Calculated properties

[r²SCAN with HSE06 band edges] rhombohedral KTlO2 (R-3m, #166), K-on-Tl antisite, in the growth that favours it most (remark: further charges may be stable): E_f(q = -1, E_F = E_VBM) = 3.97 eV, E_f(q = -2, E_F = E_VBM) = 5.17 eV
[r²SCAN with HSE06 band edges] rhombohedral RbSmO2 (R-3m, #166), native O interstitial, in the growth that favours it most: E_f(q = 0, E_F = E_VBM) = 1.70 eV, E_f(q = -1, E_F = E_VBM) = 5.03 eV, E_f(q = -2, E_F = E_VBM) = 8.06 eV
[r²SCAN+rVV10 with HSE06 band edges] orthorhombic InSbS3 (Pnma, #62), In-on-Sb antisite, in the growth that favours it most: E_f(q = +2, E_F = E_VBM) = -0.23 eV, E_f(q = +1, E_F = E_VBM) = 0.77 eV, E_f(q = 0, E_F = E_VBM) = 0.72 eV, E_f(q = -1, E_F = E_VBM) = 2.43 eV, E_f(q = -2, E_F = E_VBM) = 4.23 eV
[r²SCAN with HSE06 band edges] CrVO4-type indium(III) phosphate, F-for-O substitution, site 8f at 0 0.25 0.06, in the growth that favours it most (remark: further charges may be stable): E_f(q = +1, E_F = E_VBM) = -2.49 eV, E_f(q = 0, E_F = E_VBM) = 1.16 eV, E_f(q = -1, E_F = E_VBM) = 5.82 eV
[r²SCAN with HSE06 band edges] triclinic RbH2I3O9 (P1, #1), native H interstitial, in equilibrium with the phases into which the crystal would decompose: E_f(q = +1, E_F = E_VBM) = -1.19 eV, E_f(q = 0, E_F = E_VBM) = 1.84 eV, E_f(q = -1, E_F = E_VBM) = 4.08 eV
[r²SCAN+rVV10 with HSE06 band edges] LiBaAs (P-6m2), interstitial Li, in the growth that favours it most (remark: further charges may be stable): E_f(q = +1, E_F = E_VBM) = 0.11 eV, E_f(q = 0, E_F = E_VBM) = 1.01 eV
[r²SCAN with HSE06 band edges] monoclinic Sr3W2O9 (C2/c, #15), native O interstitial, in the growth that favours it most: E_f(q = +4, E_F = E_VBM) = -1.98 eV, E_f(q = +3, E_F = E_VBM) = -1.38 eV, E_f(q = +2, E_F = E_VBM) = -0.15 eV, E_f(q = +1, E_F = E_VBM) = 1.33 eV, E_f(q = 0, E_F = E_VBM) = 2.58 eV, E_f(q = -1, E_F = E_VBM) = 4.80 eV
[r²SCAN with HSE06 band edges] trigonal ordered Ge0.75Si0.25O2 (P3_221, #154), native Ge interstitial, in the growth that favours it most (remark: further charges may be stable): E_f(q = +4, E_F = E_VBM) = -5.88 eV, E_f(q = +3, E_F = E_VBM) = -4.91 eV, E_f(q = +2, E_F = E_VBM) = -3.83 eV, E_f(q = +1, E_F = E_VBM) = -0.52 eV, E_f(q = 0, E_F = E_VBM) = 2.65 eV
[r²SCAN with HSE06 band edges] monoclinic lithium hafnate (C2/c, #15), N-for-O substitution, site 4c at 0.25 0.25 0, in the growth that favours it most (remark: further charges may be stable): E_f(q = +3, E_F = E_VBM) = -1.94 eV, E_f(q = 0, E_F = E_VBM) = 2.23 eV, E_f(q = -1, E_F = E_VBM) = 4.34 eV
[r²SCAN with HSE06 band edges] monoclinic Ba3Si4P6 (P2_1/m, #11), S-for-P substitution, site 4f at 0.29 0.0 0.18, in the growth that favours it most: E_f(q = +1, E_F = E_VBM) = 0.15 eV, E_f(q = 0, E_F = E_VBM) = 1.22 eV
[r²SCAN with HSE06 band edges] monoclinic YIn3S6 (P2_1/m, #11), F-for-S substitution, site 2e at 0.96 0.25 0.1, in the growth that favours it most (remark: further charges may be stable): E_f(q = +1, E_F = E_VBM) = -1.04 eV, E_f(q = 0, E_F = E_VBM) = 0.92 eV
[r²SCAN+rVV10 with HSE06 band edges] tetragonal CdBeTe2 (I-42d, #122), native Te interstitial, in the growth that favours it most: E_f(q = +2, E_F = E_VBM) = 2.17 eV, E_f(q = +1, E_F = E_VBM) = 2.23 eV, E_f(q = 0, E_F = E_VBM) = 2.62 eV, E_f(q = -1, E_F = E_VBM) = 4.96 eV, E_f(q = -2, E_F = E_VBM) = 7.44 eV
[r²SCAN with HSE06 band edges] β-La2WO6 (P2_12_12_1, #19), native O interstitial, in the growth that favours it most (remark: further charges may be stable): E_f(q = +2, E_F = E_VBM) = -0.69 eV, E_f(q = +1, E_F = E_VBM) = 0.66 eV, E_f(q = 0, E_F = E_VBM) = 1.84 eV, E_f(q = -2, E_F = E_VBM) = 6.60 eV
[r²SCAN with HSE06 band edges] tetragonal ordered AlAs0.5P0.5 (P-4m2, #115), Si-for-Al substitution, in the growth that favours it most: E_f(q = +1, E_F = E_VBM) = -0.90 eV, E_f(q = 0, E_F = E_VBM) = 0.98 eV
[r²SCAN with HSE06 band edges] rhombohedral CaMgSe2 (R-3m, #166), Ca-on-Mg antisite, in the growth that favours it most: E_f(q = 0, E_F = E_VBM) = 0.14 eV
[r²SCAN with HSE06 band edges] trigonal CsTa3O6(SeO3)2 (P-3m1, #164), native O interstitial, in the growth that favours it most (remark: further charges may be stable): E_f(q = +2, E_F = E_VBM) = -0.49 eV, E_f(q = +1, E_F = E_VBM) = 1.02 eV, E_f(q = 0, E_F = E_VBM) = 2.58 eV, E_f(q = -1, E_F = E_VBM) = 5.02 eV